{"compound": "Li5Ni4MnO10", "space_group": "P-1", "method": "r2SCAN+U", "mh at 8° to [100] [m_e]": 1.3, "effective hole mass 4° away from the [1−1−1] direction [m_e]": 11, "hole mass 26° off the (010) normal [m_e]": 15}
{"compound": "TlFe₃F₉", "space_group": "#38", "method": "HSE", "theoretical bandgap [eV]": 1.20}
{"compound": "Fe₂B₂O₅", "space_group": "#1", "method": "r2SCAN+U", "mh at 2° to [100] [m_e]": 9.0, "mh* along [01−1] [m_e]": 44}
{"compound": "YAgZrS4", "space_group": "Imma", "system": "neutral H interstitial, 28-atom cell, from the pure elements", "method": "PET-OMAD-S (machine-learned potential)", "energy of formation [eV]": 0.58}
{"compound": "Mo₂SnS₆", "space_group": "#164", "method": "rev-vdW-DF2", "V/N [Å3/atom]": 19.2}
{"compound": "Ba₄IrAu", "space_group": "#140", "method": "r²SCAN", "real relative permittivity (n² − k²) at 633 nm": -0.21, "ε″(633 nm)": 6.6}
{"compound": "HfTiSiSe2", "space_group": "P4/nmm", "method": "r²SCAN", "remark": "the magnetic order is undecided", "magnetic moment [Bohr magnetons per atom]": 0.00}
{"compound": "Tl₃PuS₃", "space_group": "#11", "method": "r2SCAN+rVV10", "magnitude of ms(Pu) with SOC [μB]": 4.49, "total spin magnetic moment with spin-orbit coupling [μB per formula unit]": 4.83}
{"compound": "Bi₂PtO₄", "space_group": "#130", "method": "HSE", "theoretical bandgap [eV]": 0.29}
{"compound": "Ba₂Mg₆Ag₃", "space_group": "#189", "method": "r²SCAN", "density of states at the Fermi energy [per eV per atom]": 0.62}
{"compound": "PaSnBr₆", "space_group": "#12", "method": "HSE", "theoretical Eg^dir [eV]": 3.10}
{"compound": "Sn₃Ge₂", "space_group": "#44", "method": "HSE", "theoretical bandgap [eV]": 0.00}
{"compound": "Sr2PdF6", "space_group": "Cmce", "method": "r²SCAN", "average phonon frequency of the Sr atoms [cm-1]": 145, "average phonon frequency of the Pd atoms [cm-1]": 189, "average phonon frequency of the F atoms [cm-1]": 274}
{"compound": "La₂Pd₄Zn₃Al", "space_group": "#115", "method": "r²SCAN", "number of electrons in occupied 5d states per La atom": 2.2, "EF-referenced center of mass of the occupied La 5d partial DOS [eV]": -2.47, "number of electrons in occupied 4f states per La atom": 0.2, "EF-referenced center of mass of the occupied La 4f partial DOS [eV]": -1.93, "number of electrons in occupied 4d states per Pd atom": 9.4, "EF-referenced center of mass of the occupied Pd 4d partial DOS [eV]": -3.38}
{"compound": "NaAuCdSiS₂Se₂", "space_group": "#1", "method": "GGA-PBEsol", "lowest zone-centre optic mode frequency (negative when imaginary) [cm-1]": 38.35, "one-third of the trace of the high-frequency dielectric tensor": 6.764, "n_avg (long-wavelength limit, mean over directions)": 2.601}
{"compound": "Ga₂CS", "space_group": "#122", "system": "-3.6% biaxial strain in the (100) plane", "method": "GGA-PBEsol", "strain energy [meV atom⁻¹]": 24.80, "mean in-plane stress σ∥ (positive = tensile) [GPa]": -7.387}
{"compound": "C9H8BrIOSe", "space_group": "P21", "method": "r2SCAN+rVV10", "effective mass of electrons [m_e]": 4.20}
{"compound": "CdB", "space_group": "#166", "method": "GGA-PBEsol", "lowest zone-centre optic mode frequency (negative when imaginary) [cm-1]": 51.67}
{"compound": "Zr₃AgO", "space_group": "#221", "method": "r²SCAN", "unscreened intraband plasma energy [eV]": 3.69, "lowest-energy plasmon [eV]": 15.36, "solar absorptance of an opaque sample [%]": 42, "T_lum (film thickness 10 nm) [%]": 23, "average interband ε₂ between 800 and 2500 nm": 34}
{"compound": "Ni₆Zn₂C", "space_group": "#123", "system": "B incorporated on the C sublattice, 1 in 4", "method": "HSE", "density of states within about 0.4 eV of the Fermi energy [states/eV per atom]": 0.292}
{"compound": "CsErS₂", "space_group": "#166", "method": "r2SCAN+rVV10 shifted to the HSE06 gap", "remark": "4f levels left out", "E_onset (direct absorption, α = 1/μm) [eV]": 3.68, "theoretical E_onset − Eg [eV]": 0.69, "E_onset (direct absorption, α = 10/μm) [eV]": 3.84, "direct contribution to the absorption coefficient at 589 nm [per μm]": 0.00, "ideal solar cell efficiency η (thickness L = 0.5 μm, direct absorption) [%]": 0.5}
{"compound": "Ni₅As₄", "space_group": "#11", "method": "r2SCAN+rVV10", "density [g/cc]": 8.25, "cohesive energy of the solid [eV per atom]": 4.34, "density of states at the Fermi energy [per eV per atom]": 0.486}
{"compound": "Ho deposited on InAlP₂ (001)", "method": "r²SCAN", "specific interfacial energy [J m⁻²]": -2.97}
{"compound": "AmAs", "space_group": "#166", "method": "GGA-PBEsol", "remark": "not the ground state", "second-order elastic constant C44 [GPa]": 67.68, "highest Gamma-point phonon wavenumber of the calculated cell [cm-1]": 163.7, "largest atomic spin magnetic moment [μB]": 5.958, "Poisson's ratio from the Hill-averaged bulk and shear moduli": 0.248, "polycrystalline longitudinal sound velocity [km s⁻¹]": 3.394, "polycrystalline shear wave velocity [km s⁻¹]": 1.966}
{"compound": "GdIr3Pt2", "space_group": "P6/mmm", "method": "r²SCAN", "ΔEf [eV per atom]": -0.52}
{"compound": "YCu₂Zn", "space_group": "#62", "method": "r²SCAN", "plasma frequency ωp [eV]": 4.21, "RMS Fermi velocity [×10⁵ m/s]": 5.01, "ρλ [×10⁻¹⁶ Ω m²]": 14.8, "lowest plasma frequency ωp [eV]": 2.56, "maximum plasma energy ħω_p [eV]": 5.11, "resistivity–mean free path product along the best axis [×10⁻¹⁶ Ω m²]": 10.2}
{"compound": "Ti6RhGa", "space_group": "P4/mmm", "method": "r²SCAN", "density [g/cc]": 5.91, "energy above the lowest-energy combination of other phases [meV atom⁻¹]": 83, "density of states at the Fermi energy [per eV per atom]": 0.66}
{"compound": "CO₂ phase III", "method": "rVV10", "ΔEf [eV per atom]": -1.44}
{"compound": "wurtzite BeSe", "system": "As incorporated on the Se sublattice", "method": "HSE", "remark": "further charges may be stable", "acceptor ionization energy (0/−1) [eV]": 0.79, "E_CBM - E(0/−1) [eV]": 3.33}
{"compound": "InSbTeSSe", "space_group": "#6", "method": "sX-LDA", "theoretical bandgap [eV]": 0.63}
{"compound": "LaOsGe₃ (1 1 2) surface", "space_group": "#107", "method": "r²SCAN", "surface formation energy [J m⁻²]": 1.27}
{"compound": "MgSc₂Hf", "space_group": "#123", "method": "vdW-DF3-opt2", "remark": "without LO-TO splitting", "ω_max(Γ) [cm-1]": 244}